DFT results

Compound	Space group	Functional	Result
C5H9NS2	P-1	r2SCAN+rVV10	electron mass in a direction 7° away from the perpendicular to the b–c plane 1.1 m_0; electron m* at 14° relative to the c axis 2.3 m_0; me* at 11° from b 3.4 m_0
Ba2MgBi2	Cmc21	r2SCAN+rVV10	me* along c 0.19 m_0; electron mass parallel to the a-axis 0.19 m_0; effective electron mass in the b direction 0.26 m_0